WNi₇ (space group No. 187) was studied in RPA@r2SCAN, where its E_f equals 0.03 eV per atom.
TlBiVBr₆ (space group No. 163) was studied in r2SCAN+U+rVV10, where its unsigned on-site spin magnetic moment (V, w/ SOC) equals 2.58 μ_B.